Simulation summary

| Crystal | Space group | Method | Result |
|---|---|---|---|
| Ni₃CdSnS₂ | R3̄m, #166 | r²SCAN | volume of the unit cell (hexagonal axes) 335.6 Å³; number of formula units Z 3 |
| MoTi | Pm3̄m, #221 | PET-OMat-S (machine-learned potential) | volume of the unit cell 31.56 Å³; number of atoms in the cell 2 |
| GdErH2I4 | P-6m2 | r2SCAN+rVV10 | cell volume 211.4 Å³; number of formula units Z 1; volume per atom 26.42 Å³ |
| Ga₅AlAs₄N₂ | P3m1, #156 | PET-OMAD-S (machine-learned potential) | volume of the conventional unit cell 224.1 Å³; number of formula units Z 1 |
| Hf₂ZrC | C2/m, #12 | vdW-DF3-opt2 | unit cell volume 144.8 Å³; number of formula units Z 2; volume per atom 18.10 Å³ |
| Ti₂InN | R3̄m, #166 | GGA-PBEsol | unit cell volume (hexagonal axes) 169.2 Å³; number of formula units Z 3; volume per atom 14.10 Å³ |
| InCuO | Cmme, #67 | GGA-PBE | unit cell volume (Z = 4) 223.5 Å³ |
| La₃YTi₄O₁₂ | Im3̄m, #229 | PET-OMat-S (machine-learned potential) | conventional cell volume (40 atoms) 490.4 Å³ |
| chalcopyrite magnesium silicon arsenide | I4̄2d, #122 | PET-OMAD-S (machine-learned potential) | conventional cell volume (16 atoms) 374.0 Å³; volume per atom 23.38 Å³ |
| BaSr₂FeSn₂O₉ | P3̄m1, #164 | HISS | cell volume (Z = 1) 191.4 Å³ |
| GaAl₂P₂As | P3m1, #156 | GFN1-xTB (tight binding) | cell volume (Z = 2) 263.2 Å³ |
| In₄Al₄AsP₅Sb₂ | P1, #1 | HSE | unit cell volume 403.0 Å³; number of formula units Z 1 |
| Y2ZrN3 | I4/mmm | PET-OMAD-S (machine-learned potential) | unit cell volume 159.8 Å³; number of atoms in the cell 12 |
| Rb₂AgNbS₄ | I4̄, #82 | r2SCAN+rVV10 | unit cell volume 465.0 Å³; number of formula units Z 2; volume per atom 29.06 Å³ |
| Sc₆TeSe₄ | C2/m, #12 | GGA-PBEsol | cell volume V (Z = 2) 469.9 Å³; volume per atom 21.36 Å³ |
| IrRu₃ | Pmmm, #47 | r2SCAN+SOC | cell volume V (4 atoms) 54.81 Å³ |